Calculated properties

| compound | symmetry | system | functional | remark | result |
|---|---|---|---|---|---|
| BaSr₃Sn₂ | #26 | free carriers (electrons) | r²SCAN + spin-orbit coupling | The undoped crystal's own electrons and holes change the coefficient by 10 μV/K or more up to 10¹⁸ per cm³ at 600 K and up to 10¹⁹ at 900 K, and the second set's often at heavier doping and lower temperature too. Those values hang on the gap, and on giving electrons and holes the same relaxation time. r2SCAN usually makes a gap too narrow | thermoelectric power at 900 K and a carrier density of 1e+18 cm⁻³ -211 μV K⁻¹; thermoelectric power at 900 K and a carrier density of 1e+19 cm⁻³ -270 μV K⁻¹; thermoelectric power at 900 K and a carrier density of 1e+20 cm⁻³ -178 μV K⁻¹; thermoelectric power at 900 K and a carrier density of 1e+21 cm⁻³ -88 μV K⁻¹ |
| AuAs2 | C2/c | - | r²SCAN | - | ε1 at 633 nm 13; imaginary part of the dielectric constant at a wavelength of 633 nm 15 |